NbNi2Al3 in No. 123 / PBEsol+DMFT / electronic specific heat coefficient Cel/T 5.640 mJ/(mol K²)
TiCrN in No. 129 / PBEsol+DMFT / electronic specific heat coefficient Cel/T 5.259 mJ/(mol K²)
Nb5O2 in I4/mmm / PBEsol+DMFT / electronic specific heat coefficient Cel/T 12.502 mJ/(mol K²)
Rh2Ni in No. 12 / PBEsol+DMFT / electronic specific heat coefficient Cel/T 25.422 mJ/(mol K²)
RuCo2Ni in No. 160, (11-20) slab, 3.8 Å film / PBEsol+DMFT / electronic specific heat coefficient Cel/T 75.68 mJ/(mol K²)
Sc2RuNi in No. 123 / PBEsol+DMFT / electronic specific heat coefficient Cel/T 3.688 mJ/(mol K²)
Ni2CuTeS5 in Cm / PBEsol+DMFT / electronic specific heat coefficient Cel/T 11.106 mJ/(mol K²)
Co2Pt in No. 62, (100) slab, 7.7 Å film / PBEsol+DMFT / electronic specific heat coefficient Cel/T 91.35 mJ/(mol K²)
Y6MnSn2 in P-62m / PBEsol+DMFT / electronic specific heat coefficient Cel/T 37.845 mJ/(mol K²)
Pt3Ni5 in No. 123, (110) slab, 3.8 Å film / PBEsol+DMFT / electronic specific heat coefficient Cel/T 142.56 mJ/(mol K²)
BaSrLiRuO6 in No. 216 / PBEsol+DMFT / electronic specific heat coefficient Cel/T 18.60 mJ/(mol K²)
Ta4Mn in I4/m / PBEsol+DMFT / electronic specific heat coefficient Cel/T 10.520 mJ/(mol K²)